Computed values

We ran r²SCAN on Al₂MoO₆ (aluminum molybdenum oxide) (P4₂/mnm, tetragonal) and found that its theoretical density is 4.73 g/cm^3, its energy above the convex hull of competing phases is 60 meV per atom and its cohesive energy Ec is 6.03 eV atom⁻¹.
We ran r²SCAN on La₄C₂N₅ (C2/m, monoclinic) and found that its product of resistivity and electron mean free path along the least favourable axis is 88.3 ×10⁻¹⁶ Ω m².
We ran r²SCAN on Y2CuZn3Al4 (P-4m2) and found that its electronic DOS at the Fermi energy is 0.32 per eV per atom.
When Sr₂AlRuO₆ (strontium aluminum ruthenium oxide) (Fm3̄m, cubic) is calculated with HSE06, the computed bandgap is 1.87 eV.